Simulation summary

In5IrPr [P4/mmm] by DFT (r2SCAN) (remark: 4f levels left out) -> E_hull 0.0 meV per atom, density of states at the Fermi level 0.27 per eV per atom, γ_bare 4.48 mJ/(mol K²), calculated density 9.06 g/cc, formation energy with SOC -0.528 eV/atom